Compound & Space group & Theory & Remark & Result \\
\hline
Sc2GeSe & P63/mmc & MACE-MPA-0 (machine-learned potential) & - & unit cell volume (Z = 2) 169.2 Å³; volume per atom 21.16 Å³ \\
K2Zr11NbTe8 & Cmmm & r2SCAN & - & unit cell volume 1263 Å³; number of atoms in the cell 44 \\
ordered Ge0.375Si0.625 & R3m & PBE & - & volume of the conventional unit cell (hexagonal axes) 517.6 Å³; number of atoms in the cell 24 \\
Cs2NaEuCl6 double perovskite & - & r2SCAN+rVV10 & - & unit cell volume (Z = 4) 1233 Å³; volume per atom 30.82 Å³ \\
Sr2LaFeRu2O9 & P-3m1 & MACE-MPA-0 (machine-learned potential) & - & unit cell volume (Z = 1) 189.0 Å³; volume per atom 12.60 Å³ \\
Mn3BiI3 & Pm & PET-OMat-S (machine-learned potential) & not the ground state & unit cell volume 273.7 Å³; number of formula units Z 1 \\
CsPb2Cl9 & P63/mmc & r2SCAN+rVV10 & - & unit cell volume 849.4 Å³; number of atoms in the cell 24 \\
Nb3Te4 & P63/m & MACE-MPA-0 (machine-learned potential) & - & conventional cell volume 369.5 Å³; number of atoms in the cell 14 \\
KLi2As & Pmmn & r2SCAN & - & unit cell volume (Z = 2) 186.2 Å³; volume per atom 23.28 Å³ \\
Pt4Se3S5 & P3m1 & rVV10 & - & unit-cell volume 241.1 Å³; number of formula units Z 1 \\
ScRh3C & Pm-3m & SCAN & - & unit cell volume 66.70 Å³; number of atoms in the cell 5 \\
CaSn2 & P21/m & SevenNet-l3i5 (machine-learned potential) & - & unit-cell volume 171.1 Å³; number of atoms in the cell 6 \\
Ag2GaBS4 & I-4 & HSE06 & - & unit cell volume 302.2 Å³; number of formula units Z 2 \\
CuTlTe2 & I-42d & r2SCAN+SOC & - & cell volume V (16 atoms) 501.1 Å³; volume per atom 31.32 Å³ \\
Mg8AuGa2 & C2/m & r2SCAN & - & cell volume (22 atoms) 441.8 Å³ \\
Zr3GeO8 & Pmmm & r2SCAN & - & volume of the unit cell 126.5 Å³; number of atoms in the cell 12 \\
Mg3Ti2Al18 & Fd-3m & r2SCAN & - & volume of the unit cell (184 atoms) 3148 Å³; volume per atom 17.11 Å³ \\
Cd3Ta2O8 & C2/c & r2SCAN & - & volume of the conventional unit cell 719.2 Å³; number of atoms in the cell 52; volume per atom 13.83 Å³ \\
α-quartz BeF2 & P3121 & PBEsol & - & unit cell volume 103.6 Å³; number of atoms in the cell 9 \\
α-NaN3 & - & PBEsol & doubtful & unit cell volume (8 atoms) 115.5 Å³ \\
ThBeC & P63/mmc & r2SCAN+rVV10 & - & cell volume 81.30 Å³; number of atoms in the cell 6 \\
Ti3SiO8 & C2/m & PBEsol & - & volume of the conventional unit cell (Z = 2) 232.9 Å³ \\
Mg4TlSbAs2 & P4/mmm & r2SCAN & - & conventional cell volume (8 atoms) 213.1 Å³; volume per atom 26.64 Å³ \\
Ca4LaB3O10 & Cm & PBEsol & - & volume of the unit cell 458.4 Å³; number of formula units Z 2 \\
Zr3ZnN & Pm-3m & LDA & - & unit cell volume (Z = 1) 83.39 Å³ \\
Cr7Se9Cl3 & P1 & r2SCAN & - & conventional cell volume (Z = 1) 410.2 Å³ \\
HfWSi & P-62m & rev-vdW-DF2 & - & volume of the conventional unit cell (9 atoms) 147.5 Å³ \\
V3Os5Si & P-31m & r2SCAN & - & volume of the conventional unit cell 241.4 Å³; number of atoms in the cell 18; volume per atom 13.41 Å³ \\
HfIrCuAl & F-43m & PBEsol & - & volume of the conventional unit cell 241.7 Å³; number of formula units Z 4; volume per atom 15.11 Å³ \\
ordered CaBr1.5Cl0.5 & C2/m & r2SCAN+rVV10 & - & conventional cell volume (24 atoms) 742.8 Å³ \\
ScCo4B4 & P2/c & r2SCAN & - & conventional cell volume 173.0 Å³; number of formula units Z 2; volume per atom 9.610 Å³ \\
In2AlGaP3As & Pm & GFN1-xTB (tight binding) & - & unit cell volume 386.6 Å³; number of formula units Z 2 \\